Simulation summary

Compound & Space group & Method & Result \\
\hline
IrS$_{2}$ & #62 & vdW-DF2 & volume of the unit cell (24 atoms) 451.4 Å³ \\
In$_{2}$GeF$_{6}$ & #12 & PBEsol & cell volume V (Z = 2) 301.3 Å³ \\
Sr$_{2}$ScTaO$_{6}$ & #123 & PET-OMAD-S (machine-learned potential) & unit cell volume 131.5 Å³; number of formula units Z 1 \\
Pd$_{2}$Au$_{2}$Zn & #139 & optB88-vdW & cell volume (10 atoms) 159.9 Å³ \\
RbTlPaBr$_{6}$ & #163 & r2SCAN+rVV10 & unit cell volume 717.5 Å³; number of atoms in the cell 18; volume per atom 39.86 Å³ \\
NbMoN$_{2}$ & #187 & optB88-vdW & unit cell volume (4 atoms) 42.68 Å³ \\
Li3CuCl4 & I-42m & r2SCAN & volume of the conventional unit cell (Z = 2) 320.7 Å³; volume per atom 20.05 Å³ \\
Ba$_{2}$TaSnO$_{6}$ & #123 & PBE & unit cell volume 150.2 Å³; number of atoms in the cell 10 \\